DFT results

Calculations on TiCoBi [F-43m] with SevenNet-l3i5 (machine-learned potential) yield a unit cell volume (Z = 4) of 220.9 Å³. With PBEsol, we obtain for tetragonal scandium hafnium arsenide Sc2HfAs3 [I4/mmm] a conventional cell volume of 234.6 Å³, a number of formula units Z of 2 and a volume per atom of 19.55 Å³. With r2SCAN, we obtain for cubic sodium silver titanium oxide NaAg3Ti4O12 [Im-3] a unit cell volume of 430.0 Å³ and a number of formula units Z of 2. With PET-OMat-S+D3(BJ) (machine-learned potential), we obtain for demicheleite-(Cl) (BiSCl) [Pnma] a cell volume of 303.3 Å³ and a number of atoms in the cell of 12. With r2SCAN, we obtain for rhombohedral potassium chloride KCl2 [R-3m] a unit-cell volume (hexagonal axes) of 634.0 Å³, a number of formula units Z of 6 and a volume per atom of 35.22 Å³. With r²SCANh, we obtain for AgAuTeS3 [P21/m] a volume of the unit cell (Z = 2) of 282.2 Å³. Calculations on trigonal NbSTe [P-3m1] with PBE+D3(BJ) yield a volume of the conventional unit cell (6 atoms) of 130.8 Å³ and a volume per atom of 21.80 Å³. Calculations on orthorhombic AgAuGa8 intermetallic [C222] with MACE-MPA-0 (machine-learned potential) (remark: doubtful: it relaxed to a cell whose proportions differ from the given one's by over 8%) yield a volume of the conventional unit cell of 386.7 Å³ and a number of formula units Z of 2. With SevenNet-l3i5 (machine-learned potential), we obtain for L12 Pd3Ti a conventional cell volume (4 atoms) of 60.67 Å³. With rev-vdW-DF2, we obtain for trigonal Ga2Ca2SeS4 [P-3m1] a volume of the unit cell (Z = 1) of 210.6 Å³. With HISS, we obtain for monoclinic ordered CdGeP1.5As0.5 [C2] a cell volume (16 atoms) of 363.8 Å³ and a volume per atom of 22.74 Å³. Calculations on rhombohedral NbSiC2 [R3m] with PBEsol yield a unit-cell volume (hexagonal axes) of 145.7 Å³ and a number of formula units Z of 3. With PBEsol, we obtain for hexagonal vanadium tungsten carbide V2WC3 [P-62c] a cell volume V (12 atoms) of 113.8 Å³. With r2SCAN, we obtain for monoclinic Pt8Cu2Au intermetallic [C2/m] a cell volume V of 327.1 Å³ and a number of formula units Z of 2. With EAM (force field), we obtain for monoclinic Ta2Pt4Ni3 intermetallic [C2/m] a unit cell volume (Z = 2) of 252.5 Å³. With r2SCAN, we obtain for orthorhombic technetium phosphide TcP3 [Pnma] a cell volume of 246.6 Å³, a number of atoms in the cell of 16 and a volume per atom of 15.41 Å³. With r²SCAN+rVV10, we obtain for orthorhombic Pr3Sb2Te [Immm] a conventional cell volume of 395.3 Å³, a number of atoms in the cell of 12 and a volume per atom of 32.94 Å³. With rVV10, we obtain for hexagonal potassium cadmium zinc antimonide K2CdZnSb2 [P-6m2] a volume of the conventional unit cell of 202.6 Å³ and a number of formula units Z of 1. Calculations on PmB4 [P4/mbm] with r2SCAN yield a unit cell volume of 212.8 Å³ and a number of formula units Z of 4. With PBEsol, we obtain for Mg2LiAlTe4 [I-42m] a cell volume (Z = 2) of 504.6 Å³ and a volume per atom of 31.54 Å³. With LAK, we obtain for MgHfBi [P4/nmm] a unit-cell volume (Z = 2) of 150.0 Å³. With PET-OMat-S (machine-learned potential), we obtain for W3Au [Fm-3m] a volume of the unit cell (Z = 4) of 265.2 Å³ and a volume per atom of 16.58 Å³. Calculations on low quartz (silica) with PBEsol yield a volume of the conventional unit cell (Z = 3) of 116.1 Å³. Calculations on monoclinic Fe2CoPt3 intermetallic [P2/m] with LDA yield a cell volume V of 77.39 Å³ and a number of atoms in the cell of 6.